Simulation summary

With r²SCAN, we obtain for metascolecite (CaAl2Si3O10·2H2O) a CBM effective mass of 0.53 m_0.
Calculations on SiI3 (space group R-3, rhombohedral) with r2SCAN+rVV10 yield a CBM effective mass of 1.10 m_0.
With vdW-DF-cx, we obtain for rock-salt MgSe (space group Fm-3m, cubic) (remark: doubtful) a CBM effective mass of 0.29 m_0.
Calculations on Sr4Sn3O10 (space group I4/mmm, tetragonal) with r²SCAN yield a CBM effective mass of 0.34 m_0.
With PBEsol, we obtain for AgBSe2 (space group I-42d, tetragonal) a CBM effective mass of 0.37 m_0.
With r2SCAN+U, we obtain for MnScInF6 (space group P312, trigonal) a CBM effective mass of 0.69 m_0.
With GLLB-SC, we obtain for ordered Mg0.5Zn0.5Se (space group P3m1, trigonal) a CBM effective mass of 0.16 m_0.
Calculations on Ga2Al4P5As (space group P3m1, trigonal) with PBEsol yield a CBM effective mass of 0.34 m_0.
Calculations on TiZrPtSe6 (space group P312, trigonal) with rVV10 (remark: doubtful: the gap is so narrow that the bands may be inverted) yield a CBM effective mass of 1.13 m_0.
With r2SCAN+D3(BJ), we obtain for ZrPtSSe3 (space group Cm, monoclinic) a CBM effective mass of 0.50 m_0.
Calculations on BiAuO2 (space group R-3m) with r²SCAN yield a CBM effective mass of 0.46 m_0.
With r2SCAN+D3(BJ)-ATM+SOC, we obtain for C5H3IN2O2 (space group P1) (at 4 GPa) (remark: doubtful) a CBM effective mass of 2.30 m_0.
Calculations on PtSe2 (space group R-3m, rhombohedral) with r2SCAN+rVV10 yield a CBM effective mass of 0.31 m_0.
Calculations on ordered Ge0.8Sn0.1Si0.1 (space group Cm, monoclinic) with LAK (remark: doubtful) yield a CBM effective mass of 0.15 m_0.
Calculations on beta-K3AlF6 with r²SCAN yield a CBM effective mass of 0.56 m_0.
With HSE06, we obtain for R-Nb2O5 (space group C2/m) (+1.5% biaxial strain in the (100) plane, other dimensions held) a CBM effective mass of 0.73 m_0. Experiment gives unstrained Nb2O5 (phase not stated) an electron mass of 3 m_e (density-of-states).
With HSE06, we obtain for Nb3VS6 (space group P6_322, hexagonal) a CBM effective mass of 2.50 m_0.
Calculations on Cd4MgHgBe2Te8 (space group Imm2) with HSE06 yield a CBM effective mass of 0.13 m_0.
With HSE06+D3, we obtain for C3H12GaN (space group R3m, rhombohedral) (under 4 GPa pressure) (remark: doubtful) a CBM effective mass of 1.71 m_0.
Calculations on CsBiSSe (space group R3m) (+0.8% biaxial strain in the (0001) plane) with r2SCAN+SOC yield a CBM effective mass of 0.25 m_0.
Calculations on CuPS3 (space group P4_2/mnm, tetragonal) with PBEsol (remark: doubtful: the result may have an error that comes from the set-up or the analysis) yield a CBM effective mass of 1.83 m_0.
Calculations on C3H20N4S10 (space group Fmm2, orthorhombic) with LDA yield a CBM effective mass of 1.10 m_0.
Calculations on CePuBr6 (space group C2/m) with r2SCAN+rVV10 yield a CBM effective mass of 28.00 m_0.
With r²SCAN, we obtain for ordered SnS0.2Se1.8 (space group P3m1, trigonal) a CBM effective mass of 0.35 m_0.
Calculations on Cs2CdV2O6Cl2 (space group Cm) with r²SCAN yield a CBM effective mass of 13.00 m_0.
With r2SCAN+rVV10, we obtain for Cs2AgYF6 (space group Fm-3m, cubic) a CBM effective mass of 0.53 m_0.
With HSE06, we obtain for HgMg4S5 (space group I-4) a CBM effective mass of 0.28 m_0.
Calculations on CaGa2SnO6 (space group R3, rhombohedral) with r²SCAN yield a CBM effective mass of 0.28 m_0.
With r2SCAN+rVV10, we obtain for C10H9N3O4 (space group P-1) a CBM effective mass of 6.30 m_0.
Calculations on Li6OsO6 (space group R-3, rhombohedral) with r²SCAN yield a CBM effective mass of 4.70 m_0.
With r²SCAN, we obtain for Ra3Am2O5Te (space group Pmmm, orthorhombic) a CBM effective mass of 4.80 m_0.
Calculations on Ca2V2O7 (space group C2/m) with r²SCAN yield a CBM effective mass of 3.20 m_0.